First-principles data

We ran r²SCAN on alpha-AlF3 (#167) and found that its effective mass of electrons is 0.55 m_e.

When Au2SrSiS3Se (#1) is calculated with PET-MAD-S 1.6 (machine-learned potential), the frequency of the lowest Γ-point optical mode (negative values denote imaginary frequencies) is 30.59 cm^-1.